Calculated properties

We ran DFT (r2SCAN) on HfTiNi2Cu2Ga2 in P-4m2, No. 115 and found that its unscreened plasma energy of the conduction electrons is 3.38 eV, its lowest unscreened intraband plasma energy over electric-field directions is 3.24 eV, its lowest plasmon energy ħω_pl is 15.71 eV, its absorptance averaged over the solar spectrum in the opaque limit is 49 %, its luminous transmittance T_lum for a 10 nm thin film is 31 % and its hyperbolic bandwidth is 0.00 eV.
When BaAg2ZnGa in Imm2 is calculated with DFT (r2SCAN), the unscreened plasma energy of the conduction electrons is 4.57 eV, the lowest unscreened intraband plasma energy over electric-field directions is 3.56 eV, the lowest plasmon energy ħω_pl is 9.61 eV, the plasmonic quality factor −ε1/ε2 at 633 nm is 0.64, the absorptance averaged over the solar spectrum in the opaque limit is 31 % and the luminous transmittance T_lum for a 10 nm thin film is 28 %.
We ran DFT (r2SCAN) on Ca4LaIn5 in P4/mmm and found that its unscreened plasma energy of the conduction electrons is 4.84 eV, its lowest unscreened intraband plasma energy over electric-field directions is 4.23 eV, its lowest plasmon energy ħω_pl is 11.42 eV, its plasmonic quality factor −ε1/ε2 at 633 nm is 0.55, its absorptance averaged over the solar spectrum in the opaque limit is 36 % and its luminous transmittance T_lum for a 10 nm thin film is 30 %.
We ran DFT (r2SCAN) on BaPtSn2Si in I4mm, No. 107 and found that its unscreened plasma energy of the conduction electrons is 4.14 eV, its lowest unscreened intraband plasma energy over electric-field directions is 3.93 eV, its lowest plasmon energy ħω_pl is 12.62 eV, its absorptance averaged over the solar spectrum in the opaque limit is 43 %, its luminous transmittance T_lum for a 10 nm thin film is 21 % and its hyperbolic bandwidth is 0.00 eV.
We ran DFT (r2SCAN) on YbCo2Ge2 in I4/mmm, No. 139 and found that its unscreened plasma energy of the conduction electrons is 3.12 eV, its lowest unscreened intraband plasma energy over electric-field directions is 2.89 eV, its plasmonic quality factor −ε1/ε2 at 633 nm is 0.10, its absorptance averaged over the solar spectrum in the opaque limit is 47 %, its luminous transmittance T_lum for a 10 nm thin film is 40 % and its absorptive part ε2 of the interband dielectric function averaged from 800 to 2500 nm is 34.
When Pd5AgAs in P4/mmm is calculated with DFT (r2SCAN), the unscreened plasma energy of the conduction electrons is 3.64 eV, the lowest unscreened intraband plasma energy over electric-field directions is 3.58 eV, the plasmonic quality factor −ε1/ε2 at 633 nm is 0.12, the absorptance averaged over the solar spectrum in the opaque limit is 38 %, the luminous transmittance T_lum for a 10 nm thin film is 25 % and the hyperbolic bandwidth is 0.00 eV.
When La3Ru2Sn7 in Cmmm is calculated with DFT (r2SCAN), the unscreened plasma energy of the conduction electrons is 2.88 eV, the lowest unscreened intraband plasma energy over electric-field directions is 2.07 eV, the lowest plasmon energy ħω_pl is 13.80 eV, the absorptance averaged over the solar spectrum in the opaque limit is 46 %, the luminous transmittance T_lum for a 10 nm thin film is 25 % and the hyperbolic bandwidth is 0.00 eV.
When Pd14InTe in P4/mmm, No. 123 is calculated with DFT (r2SCAN), the unscreened plasma energy of the conduction electrons is 3.39 eV, the lowest unscreened intraband plasma energy over electric-field directions is 3.27 eV, the plasmonic quality factor −ε1/ε2 at 633 nm is 0.57, the absorptance averaged over the solar spectrum in the opaque limit is 32 %, the luminous transmittance T_lum for a 10 nm thin film is 24 % and the hyperbolic bandwidth is 0.00 eV.
When CaNiBN in P4/nmm, No. 129 is calculated with DFT (r2SCAN), the unscreened plasma energy of the conduction electrons is 2.44 eV, the lowest unscreened intraband plasma energy over electric-field directions is 0.84 eV, the absorptance averaged over the solar spectrum in the opaque limit is 57 %, the luminous transmittance T_lum for a 10 nm thin film is 37 % and the absorptive part ε2 of the interband dielectric function averaged from 800 to 2500 nm is 5.4.
When BaRuIn2Ga in P4/mmm, No. 123 is calculated with DFT (r2SCAN), the unscreened plasma energy of the conduction electrons is 2.83 eV, the lowest unscreened intraband plasma energy over electric-field directions is 2.62 eV, the lowest plasmon energy ħω_pl is 11.58 eV, the interband absorption onset energy is 0.56 eV, the absorptance averaged over the solar spectrum in the opaque limit is 57 % and the luminous transmittance T_lum for a 10 nm thin film is 25 %.
We ran DFT (r2SCAN) on YCu2GaSi in I4mm, No. 107 and found that its unscreened plasma energy of the conduction electrons is 6.03 eV, its lowest unscreened intraband plasma energy over electric-field directions is 5.46 eV, its lowest plasmon energy ħω_pl is 14.90 eV, its plasmonic quality factor −ε1/ε2 at 633 nm is 0.01, its absorptance averaged over the solar spectrum in the opaque limit is 41 % and its luminous transmittance T_lum for a 10 nm thin film is 34 %.
We ran DFT (r2SCAN) on Sc3Ir3Ge2B in P-62m, No. 189 and found that its unscreened plasma energy of the conduction electrons is 4.91 eV, its lowest unscreened intraband plasma energy over electric-field directions is 1.72 eV, its lowest plasmon energy ħω_pl is 18.37 eV, its interband absorption onset energy is 0.39 eV, its absorptance averaged over the solar spectrum in the opaque limit is 43 % and its luminous transmittance T_lum for a 10 nm thin film is 27 %.